Within r²SCAN+rVV10, Pm-3m Pd3Sn(100) on P-421m BaTe3(001) (remark: this method failed a lab check: work of separation) is found to have a work of separation of 2.07 J/m².